Computed values

Calculations on CoMnC2 [Pm, No. 6] with optPBE-vdW yield a unit cell volume of 33.35 Å³ and a number of atoms in the cell of 4.

Calculations on EuAl2B2O7 [R-3c] with PBE+U yield a unit cell volume (hexagonal axes) of 1036 Å³ and a number of formula units Z of 6.